Ta3Mn7FeAl in P3m1 was studied in r²SCAN, where its magnetic moment equals 0.00 μB per atom.
Y6ZnIn2 in P-62m was studied in r²SCAN, where its magnetic moment equals 0.47 μB per atom.